Computed values

MnRu2Ta3 (Cmmm) was studied in r²SCAN, where its spontaneous magnetization equals 0.099 T and its spin polarization of the density of states at the Fermi level equals 45 %. a Ge2La6S14Zn(10-10) slab (P3) (a half-occupied layer of Zn termination above S, from the bulk band edges) was studied in HSE06, where its E_vac − E_VBM equals 5.72 eV.